First-principles data

GGA-PBEsol predicts that FeCoNi2 (space group P4/mmm) (-1% biaxial strain in the (001) plane) has a lowest optical phonon at the zone centre (negative if imaginary) of 201.4 cm⁻¹.
r²SCAN predicts that orthorhombic YMoC₂ (space group Pnma) has a calculated band gap of 0.00 eV.
r2SCAN+rVV10 predicts that C12H13CuN3O6 (space group P-1) has a nearest neighbours (H–O) of 0.98 Å, a nearest neighbours (H–C) of 1.08 Å, a nearest neighbours (N–O) of 1.23 Å, a nearest neighbours (N–C) of 1.29 Å, a nearest neighbours (C–O) of 1.32 Å and a nearest neighbours (N–Cu) of 1.93 Å.
r2SCAN with HSE06 band edges gives Mn on the Te site in orthorhombic tellurium dioxide (space group Fdd2) (in the growth that favours it most) a formation energy with Fermi level at valence band top (charge +3) of 0.38 eV, a formation energy with Fermi level at valence band top (charge -1) of 3.66 eV, a formation energy with Fermi level at valence band top (charge -2) of 6.12 eV and a formation energy with Fermi level at valence band top (charge -3) of 10.34 eV.
r2SCAN+rVV10 predicts that triclinic C₁₈H₂₆MgN₈O₁₀S₂ (space group P-1) has an electron density of states mass of 4.8 m_e, an effective density of conduction states at 300 K of 2.6e+20 per cm³, a distance to the next conduction band of 0.15 eV, a hole density of states mass of 20 m_e, an effective density of valence states at 300 K of 2.2e+21 per cm³ and a distance to the next valence band of 0.00 eV.
r²SCAN gives orthorhombic La₃Ir₂Pt₂Ge₄ (space group Immm) an electrons per atom (filled shells, La 5d) of 2.0, a band centre from the Fermi level (filled shells, La 5d) of -2.83 eV, an electrons per atom (filled shells, La 4f) of 0.2, a band centre from the Fermi level (filled shells, La 4f) of -2.06 eV, an electrons per atom (filled shells, Ir 5d) of 8.0 and a band centre from the Fermi level (filled shells, Ir 5d) of -3.23 eV.
OFR2 predicts that AgBTe2 (space group I-42d) has a volume of 23.8 Å³/atom.
r²SCAN predicts that orthorhombic ScCuGa₂ (space group Cmcm) has a field gradient Vzz (Sc) of 2.02 ×10²¹ V/m², a field gradient's asymmetry (Sc) of 0.35, a quadrupole coupling size (Sc) of 10.8 MHz, a highest NQR line (Sc) of 2.28 MHz, a field gradient Vzz (Cu) of 1.61 ×10²¹ V/m² and a field gradient's asymmetry (Cu) of 0.81.